Calculated properties

rev-vdW-DF2 gives ScInSe3 (Cmc21) a volume of the conventional unit cell (Z = 4) of 512.0 Å³.
r²SCAN+rVV10 predicts that Sr2GaHf2N5 (P3m1) has a volume of the conventional unit cell of 136.5 Å³ and a number of formula units Z of 1.
rMS-RPBEl gives ScNi2Pb (Fm-3m) a volume of the conventional unit cell (Z = 4) of 253.9 Å³.
DFT-PBE gives Ga2NP (P3m1) a volume of the conventional unit cell (4 atoms) of 64.55 Å³.
r²SCAN+D3(BJ) predicts that C8H6Te2 (P21/c) has a volume of the conventional unit cell (32 atoms) of 429.5 Å³.
MEAM (force field) predicts that fct CoPt has a volume of the conventional unit cell of 27.01 Å³ and a number of formula units Z of 1.
DFT (r2SCAN) gives ScHfGa4 (Immm) a volume of the conventional unit cell (Z = 2) of 205.8 Å³.
DFT (r2SCAN) gives GeSiO4 (P-3m1) a volume of the conventional unit cell of 224.3 Å³, a number of formula units Z of 2 and a volume per atom of 18.69 Å³.
DFT (r2SCAN) predicts that Ti4Ta2Zn3C3 (C2/c) has a volume of the conventional unit cell of 668.2 Å³, a number of formula units Z of 4 and a volume per atom of 13.92 Å³.
EAM (force field) predicts that Co3Cu (P63/mmc) has a volume of the conventional unit cell (8 atoms) of 90.26 Å³.
optPBE-vdW predicts that In2S3 (Cm) has a volume of the conventional unit cell (Z = 2) of 240.9 Å³.
DFT-PBE gives LiDy3Rh3 (R-3) a volume of the conventional unit cell (hexagonal axes) of 825.3 Å³ and a number of formula units Z of 6.
PET-OMAD-S (machine-learned potential) predicts that MgCdZnSe2S (C2) has a volume of the conventional unit cell of 582.4 Å³ and a number of formula units Z of 4.
EAM (force field) gives Fe7Co2Al3 (Immm) a volume of the conventional unit cell (24 atoms) of 297.2 Å³.
r²SCAN+rVV10 predicts that Sc2Ag3Sb3 (Cmcm) has a volume of the conventional unit cell (32 atoms) of 718.4 Å³.
r²SCAN+rVV10 predicts that C6H16F6N2OTi (P-1) has a volume of the conventional unit cell of 514.6 Å³ and a number of formula units Z of 2.
r²SCAN+rVV10 gives Cd3TeS2 (Cmc21) a volume of the conventional unit cell of 668.9 Å³, a number of atoms in the cell of 24 and a volume per atom of 27.87 Å³.
DFT (r2SCAN) gives Ti3Au2In3 (P-62m) a volume of the conventional unit cell of 151.8 Å³, a number of atoms in the cell of 8 and a volume per atom of 18.97 Å³.
r²SCAN+rVV10 predicts that TiAuCd6 (P4/nmm) has a volume of the conventional unit cell (16 atoms) of 320.3 Å³.
DFT (r2SCAN) predicts that ThPt2Be2 (I4/mmm) has a volume of the conventional unit cell of 159.7 Å³ and a number of formula units Z of 2.
r²SCAN+rVV10 gives CaLa2GaN (P4/mmm) a volume of the conventional unit cell of 123.5 Å³ and a number of formula units Z of 1.
DFT (r2SCAN) predicts that KCN (Pnma) has a volume of the conventional unit cell (12 atoms) of 472.5 Å³.
PET-OMat-S (machine-learned potential) gives V2ZrSnH2 (Pmm2) (remark: doubtful) a volume of the conventional unit cell (Z = 1) of 75.02 Å³.
hybrid DFT (HSE06) gives cubic In2Ge2O7 a volume of the conventional unit cell of 917.8 Å³ and a number of formula units Z of 8.
DFT (r2SCAN) gives Co2Al3 (P-3m1) a volume of the conventional unit cell (Z = 1) of 66.90 Å³ and a volume per atom of 13.38 Å³.
r²SCAN+U predicts that CaLaFeWO6 (P1) has a volume of the conventional unit cell (Z = 2) of 249.8 Å³ and a volume per atom of 12.49 Å³.
DFT-PBEsol predicts that In2AlP3 (Cm) has a volume of the conventional unit cell (Z = 4) of 565.3 Å³.
DFT (LDA) gives Sc2SbTe (P4/mmm) a volume of the conventional unit cell of 94.94 Å³, a number of formula units Z of 1 and a volume per atom of 23.73 Å³.
DFT (LDA) gives Mo3S5Se (R3) a volume of the conventional unit cell (hexagonal axes, 27 atoms) of 481.5 Å³.
optB88-vdW predicts that L12 HfPt3 (Pm-3m) has a volume of the conventional unit cell of 65.69 Å³ and a number of formula units Z of 1.
rev-vdW-DF2 gives ZrMo2O8 (C2/m) a volume of the conventional unit cell (22 atoms) of 331.2 Å³.
DFT-PBEsol predicts that Hf2As2S (P-3m1) has a volume of the conventional unit cell (Z = 1) of 106.3 Å³ and a volume per atom of 21.26 Å³.